First-principles data

* SrZnAl2Si (I4mm): r2SCAN meta-GGA volume of the unit cell 200.0 Å³, number of atoms in the cell 10
* Zn2STe (R3m): MACE-MPA-0 (machine-learned potential) volume of the unit cell (hexagonal axes) 598.6 Å³, number of formula units Z 6